| Crystal | Symmetry | Theory | Formation energy [eV/atom] |
|---|---|---|---|
| monoclinic Y6BTe5 | C2/m | r2SCAN+rVV10 | -1.45 |